When the (110) surface of CaMg2Y3 (P4/mmm) (5.3 Å film) is calculated with HSE06, the electronic density of states near the Fermi level (within about 0.2 eV) is 0.799 states/eV per atom. When V₃O₄F₂ (P1) is calculated with r²SCAN+U shifted to the HSE06 gap, the static index of refraction (electronic only) is 2.82, the electronic dielectric constant is 7.93, the index of refraction n for 589 nm light is 2.21, the long-wavelength birefringence is 1.217, the birefringence Δn at 589 nm is 0.695 and the direct optical absorption onset E_onset at 1 μm⁻¹ is 1.23 eV. When Ba₄Au₂In (Cmmm) is calculated with r2SCAN, the avg. Bader vol. (Ba) is 33.3 Å^3, the avg. Bader vol. (Au) is 43.7 Å^3 and the avg. Bader vol. (In) is 49.5 Å^3. When Rb₂ZrF₆ (Fm3̄m) is calculated with RS-DDH, the calculated E_gap is 12.24 eV. We ran HSE06 on the (110) surface of Zn3BeS4 (I-42m) (ending in ZnBeS2 over S, from the bulk band edges) and found that its VBM depth below vacuum is 6.91 eV. When Na₂RhO₂F (P3̄m1) is calculated with r2SCAN, the convex hull distance ΔE_hull is 4 meV/atom, the crystal binding energy relative to isolated atoms is 4.24 eV per atom and the calculated density is 5.00 g/cm3. We ran HSE06 on YSbO4 (P-1) and found that its calculated E_gap is 4.35 eV. We ran PBEsol+DMFT at 600 K with J = 0.97 eV and a fixed double counting, paramagnetic on La₂FeTiPN₃ (P4/nmm) (j: 0.97, double counting: fixed, bands: pbesol, kelvin: 600) and found that its paramagnetic DMFT band gap is 0.0 eV, its maximum persistent local moment μ_loc (one Cartesian component, paramagnetic DMFT) is 0.92 Bohr magnetons and its largest DMFT instantaneous on-site magnetic moment (z component) is 2.08 Bohr magnetons. We ran r2SCAN on SmP5O14 (P21/c) (remark: 4f levels left out) and found that its convex hull distance ΔE_hull is 0.0 meV/atom and its calculated density is 3.45 g/cm3. When Au₂SnGe (R3̄m) is calculated with r2SCAN, the ρλ along the worst axis is 7.10 ×10⁻¹⁶ Ω m². We ran r²SCAN+rVV10 on Au₆AlP₃ (P2₁/c) and found that its calculated density is 11.75 g/cm3, its energy above the convex hull of competing phases is 54 meV/atom, its crystal binding energy relative to isolated atoms is 3.87 eV per atom and its density of states at the Fermi energy is 0.22 per eV per atom. We ran r²SCAN+rVV10 on DyHIBr (R3m) and found that its volume per atom is 24.1 Å³ per atom. When an O_N center in melt-quenched amorphous silicon-nitrogen-oxygen (40 at.% Si, 40 at.% N and 20 at.% O) is calculated with HSE06 (remark: this method missed its lab check in oxides; a learned potential made the glass), the standard deviation of the site distribution of vertical levels for the 0 to +1 transition, referenced to the valence band top is 0.66 eV and the standard deviation of the site distribution of vertical levels for the 0 to -1 transition, referenced to the valence band top is 0.73 eV. When NiZr₃S₆ (R3̄) is calculated with r2SCAN, the average Ni Bader charge is 0.67 e, the average Zr Bader charge is 2.05 e and the average S Bader charge is -1.14 e. We ran r²SCAN+rVV10 on a random solid solution of MgTeSe (Se fraction 0.378) (F4̄3m) and found that its volume per atom is 30.4 Å³ per atom. We ran r²SCAN+rVV10 on hexagonal NbN(101̄0) on a hexagonal AlTi₄N₃(0001) substrate, fit 2 and found that its ideal work of separation is 4.96 J/m2, its shortest distance across the interface is 1.93 Å and its Φ(NbN) − Φ(AlTi₄N₃) is 0.574 eV. We ran HSEsol on VCo (Pm3̄m) (same cell size and shape as VRu) and found that its calculated E_gap is 0.00 eV. When a neutral Si_Co center in Sr₂RuCoSi₂ (P4̄m2) (supercell size: 24 atoms) is calculated with OFR2, the electronic density of states near the Fermi level (within about 0.4 eV) is 0.644 states/eV per atom. We ran r2SCAN on La₆NiRhIr₂ (R3) and found that its imaginary part of the interband dielectric function at 3 eV is 16 and its imaginary part of the interband dielectric function at 5 eV is 7.0. When Cd(H2PO4)2·2H2O (P21/c) is calculated with r²SCAN+rVV10, the average Cd Bader charge is 1.45 e, the average H Bader charge is 0.66 e, the average P Bader charge is 3.88 e and the average O Bader charge is -1.45 e. When RaSr₂Sb₂ (P3̄m1) is calculated with r²SCAN+rVV10, the electron DOS effective mass is 1.3 mₑ, the Nc at 300 K is 3.9e+19 per cm³, the gap to the next-higher conduction band is 0.96 eV, the hole eff. mass is 1.4 mₑ, the valence-band density-of-states effective mass is 3.0 mₑ and the hole effective density of states (Nv) at 300 K is 1.3e+20 per cm³. When MgAuAs (P6₃mc) is calculated with HSE06, the calculated E_gap is 0.00 eV. When UPd₂Pb₂ (I4/mmm) is calculated with MACE-MPA-0 (machine-learned potential) (remark: doubtful: it relaxed to a cell whose proportions differ from the given one's by over 8%), the heat of formation is 0.01 eV per atom. When the cubic CaF₂(110)/cubic BaTe(100) interface is calculated with r²SCAN+rVV10 with HSE06 band edges, the ΔEv (CaF₂ relative to BaTe) is -5.39 eV and the ΔEc (CaF₂ relative to BaTe) is 2.05 eV.